Electrons in YAgCr2O8 [I-4] was studied in r2SCAN+SOC (remark: The undoped crystal's own electrons and holes change the coefficient by 10 μV/K or more up to 10¹⁸ per cm³ at 900 K, and the second set's often at heavier doping and lower temperature too. Those values hang on the gap, and on giving electrons and holes the same relaxation time. r2SCAN usually makes a gap too narrow. HSE06 gives these bands a gap of 2.37 eV), where its highest power factor normalised by the relaxation time at 300 K equals 7.3 ×10¹⁰ W/(m K² s), its highest power factor normalised by the relaxation time at 600 K equals 15 ×10¹⁰ W/(m K² s) and its highest power factor normalised by the relaxation time at 900 K equals 21 ×10¹⁰ W/(m K² s).

Within r2SCAN+SOC, positive charge carriers (holes) in Ga$_{2}$AlSb$_{3}$ [I$\bar{4}$m2, No. 119] (remark: The undoped crystal's own electrons and holes change the coefficient by 10 μV/K or more up to 10¹⁹ per cm³ at 900 K, and the second set's often at heavier doping and lower temperature too. Those values hang on the gap, and on giving electrons and holes the same relaxation time. r2SCAN usually makes a gap too narrow. HSE06 gives these bands a gap of 0.96 eV) is found to have a highest power factor normalised by the relaxation time at 600 K of 17 ×10¹⁰ W/(m K² s) and a highest power factor normalised by the relaxation time at 900 K of 35 ×10¹⁰ W/(m K² s).

Holes in TlClO4 [Pnma] was studied in r2SCAN+SOC, where its highest power factor normalised by the relaxation time at 300 K equals 8.4 ×10¹⁰ W/(m K² s), its highest power factor normalised by the relaxation time at 600 K equals 15 ×10¹⁰ W/(m K² s) and its highest power factor normalised by the relaxation time at 900 K equals 18 ×10¹⁰ W/(m K² s).

Conduction electrons in PbBAsO$_{5}$ [P3$_{1}$, No. 144] was studied in r2SCAN+SOC, where its highest power factor normalised by the relaxation time at 300 K equals 11 ×10¹⁰ W/(m K² s), its highest power factor normalised by the relaxation time at 600 K equals 20 ×10¹⁰ W/(m K² s) and its highest power factor normalised by the relaxation time at 900 K equals 25 ×10¹⁰ W/(m K² s).

Within HSE06+SOC, conduction electrons in LuIrSi [Pnma, No. 62] is found to have a highest power factor normalised by the relaxation time at 300 K of 0.80 ×10¹⁰ W/(m K² s), a highest power factor normalised by the relaxation time at 600 K of 2.3 ×10¹⁰ W/(m K² s) and a highest power factor normalised by the relaxation time at 900 K of 4.0 ×10¹⁰ W/(m K² s).

Positive charge carriers (holes) in CaTa$_{2}$O$_{6}$ [Pnma, No. 62] was studied in r2SCAN+SOC (remark: The holes are so heavy that they may hop rather than move in bands, which the calculation assumes), where its highest power factor normalised by the relaxation time at 600 K equals 15 ×10¹⁰ W/(m K² s) and its highest power factor normalised by the relaxation time at 900 K equals 18 ×10¹⁰ W/(m K² s).

Conduction electrons in YAlTiO$_{5}$ [Pbam, No. 55] was studied in HSE06+SOC, where its highest power factor normalised by the relaxation time at 300 K equals 5.0 ×10¹⁰ W/(m K² s), its highest power factor normalised by the relaxation time at 600 K equals 11 ×10¹⁰ W/(m K² s) and its highest power factor normalised by the relaxation time at 900 K equals 14 ×10¹⁰ W/(m K² s).

Conduction electrons in PbZrO$_{3}$ [P2$_{1}$/c, No. 14] was studied in r2SCAN+SOC, where its highest power factor normalised by the relaxation time at 300 K equals 14 ×10¹⁰ W/(m K² s), its highest power factor normalised by the relaxation time at 600 K equals 27 ×10¹⁰ W/(m K² s) and its highest power factor normalised by the relaxation time at 900 K equals 34 ×10¹⁰ W/(m K² s).